DFT results

rhombohedral CrIn<sub>3</sub>Mg<sub>2</sub>S<sub>8</sub> (R-3m) by DFT-HSE06 → electronic permittivity 5.75, refractive index 2.40, birefringence 0.074, reflectance below the gap 0.169, electronic polarisability 44.2 Å³ per formula unit